Simulation summary

With GGA-PBEsol, we obtain for ZnCo4FeO8 (space group R3m) a cell volume V (hexagonal axes) of 387.7 Å³ and a number of atoms in the cell of 42.
Calculations on Pd3Mn13Ba8O40 (space group P2/m) with r²SCAN+U yield a unit cell volume (64 atoms) of 794.9 Å³.
Calculations on FeNiS4 (space group P2_1/c) with r²SCAN yield a volume of the conventional unit cell (Z = 2) of 170.2 Å³.
With r²SCAN, we obtain for PdPtIn4 (space group P4/mmm) a volume of the unit cell (6 atoms) of 131.0 Å³.
With GGA-PBE, we obtain for GeO2 (space group P6322) a volume of the conventional unit cell (Z = 4) of 217.9 Å³.
With GGA-PBE, we obtain for TaNbLi2O6 (space group R3) a unit cell volume (hexagonal axes) of 345.0 Å³, a number of formula units Z of 3 and a volume per atom of 11.50 Å³.
With r²SCAN, we obtain for Ni21Y2B6 (space group Fm-3m) a unit cell volume of 1186 Å³ and a number of formula units Z of 4.
Calculations on PbSi5C3Ge3 (space group P3m1) with GGA-PBE yield a volume of the unit cell of 207.3 Å³ and a number of formula units Z of 1.
With r²SCAN+U, we obtain for copper(II) oxide (space group Pbam) a unit cell volume of 165.9 Å³ and a number of atoms in the cell of 16.
With r²SCAN+rVV10, we obtain for elpasolite BiNaRb2F6 a unit cell volume of 709.2 Å³, a number of formula units Z of 4 and a volume per atom of 17.73 Å³.
Calculations on NbS4 (space group P2/m) with r²SCAN+rVV10 yield a unit cell volume of 225.4 Å³ and a number of atoms in the cell of 10.
Calculations on Nb2TiNaO6 (space group P4/mmm) with GGA-PBE yield a cell volume of 125.6 Å³ and a number of formula units Z of 1.
With r²SCAN, we obtain for Li2GeO3 (space group Cmc21) a unit cell volume of 253.4 Å³ and a number of formula units Z of 4.
With r²SCAN, we obtain for Na2LiSbSe3 (space group P213) a cell volume V (Z = 4) of 700.8 Å³ and a volume per atom of 25.03 Å³.
With r²SCAN, we obtain for Sn2CdMgF12 (space group I4/mmm) a unit cell volume of 563.0 Å³ and a number of formula units Z of 2.
With rev-vdW-DF2, we obtain for YAuH4 (space group Cmmm) a unit cell volume of 130.2 Å³, a number of atoms in the cell of 12 and a volume per atom of 10.85 Å³.
With r²SCAN+rVV10, we obtain for LiBe2BO3F2 (space group R32) a unit cell volume (hexagonal axes) of 385.3 Å³ and a number of formula units Z of 3.
With r²SCAN, we obtain for Pt2Co2Y4BC (space group I4/mmm) a volume of the unit cell (20 atoms) of 359.3 Å³.
Calculations on ScBi3S6 (space group R-3) with r²SCAN+rVV10 yield a cell volume (hexagonal axes, 60 atoms) of 1563 Å³ and a volume per atom of 26.05 Å³.
Calculations on InNiTm (space group P-62m) with r²SCAN yield a cell volume of 173.2 Å³ and a number of atoms in the cell of 9.
Calculations on cubic dititanium carbide with GGA-PBEsol yield a unit cell volume of 625.1 Å³ and a number of formula units Z of 16.
With HSE, we obtain for SnCdAu2S4 (space group I-42m) a cell volume (16 atoms) of 387.0 Å³.
With r²SCAN, we obtain for PbPt7 (space group Fm-3m) a unit cell volume of 519.8 Å³ and a number of formula units Z of 4.
Calculations on CoCu2Ni2 (space group I4mm) with EAM (force field) yield a volume of the unit cell (10 atoms) of 113.0 Å³.